With PET-OMat-S (machine-learned potential), we obtain for In2Ni in I4/mcm a unit-cell volume (12 atoms) of 228.5 Å³.
Calculations on ZnSe2 in Fm-3m with MACE-MPA-0 (machine-learned potential) yield a unit cell volume (12 atoms) of 263.3 Å³ and a volume per atom of 21.94 Å³.
Calculations on pyrite-type PdS2 with GGA-PBEsol yield a unit cell volume (Z = 4) of 200.8 Å³.
Calculations on AlBi2In in R-3m with PET-MAD-S 1.6 (machine-learned potential) yield a unit cell volume (hexagonal axes) of 341.0 Å³, a number of formula units Z of 3 and a volume per atom of 28.42 Å³.
With r²SCAN, we obtain for rock salt-derived Mg2N3Nb in C2/m a volume of the conventional unit cell of 249.8 Å³ and a number of atoms in the cell of 24.
With PET-OMAD-S (machine-learned potential), we obtain for CdLa2Si2 in C2/m a cell volume of 478.4 Å³ and a number of atoms in the cell of 20.
With HSEsol, we obtain for AlCr6P in Pm-3 a volume of the unit cell (8 atoms) of 86.70 Å³.
With HSE, we obtain for CuY4Zn in P4/mmm a unit cell volume of 158.3 Å³, a number of atoms in the cell of 6 and a volume per atom of 26.39 Å³.
Calculations on MoPtS4 in C2/m with GFN1-xTB (tight binding) (remark: doubtful: it relaxed to a cell whose proportions differ from the given one's by over 8%) yield a cell volume V (12 atoms) of 208.4 Å³ and a volume per atom of 17.36 Å³.
Calculations on BaCu2Li in R3m with HSE yield a cell volume (hexagonal axes) of 290.8 Å³ and a number of atoms in the cell of 12.
With SCAN, we obtain for NaCl-type BrLi a conventional cell volume of 164.6 Å³, a number of formula units Z of 4 and a volume per atom of 20.58 Å³.
Calculations on LaO6Sr2Ta in C2/m with GGA-PBEsol yield a unit cell volume of 299.3 Å³ and a number of atoms in the cell of 20.